First-principles data

With r²SCAN, we obtain for Sc7Au2S2 (Imm2) an energy above the convex hull of 70 meV per atom, a cohesive energy of the solid of 4.81 eV atom⁻¹, a total DOS at the Fermi energy of 0.59 per eV per atom, an unenhanced Sommerfeld coefficient γ of 15.3 mJ/(mol K²), a ρ_calc of 5.76 g/cm^3 and a formation energy per atom including spin-orbit coupling of -1.115 eV atom⁻¹.
Calculations on monoclinic Sc₂Ti₃Sn₄ (P2₁/c, no. 14) with r²SCAN yield an energy above the convex hull of 0.0 meV per atom, a cohesive energy of the solid of 4.45 eV atom⁻¹, a total DOS at the Fermi energy of 0.51 per eV per atom, an unenhanced Sommerfeld coefficient γ of 10.80 mJ/(mol K²), a ρ_calc of 6.18 g/cm^3 and a formation energy per atom including spin-orbit coupling of -0.542 eV atom⁻¹.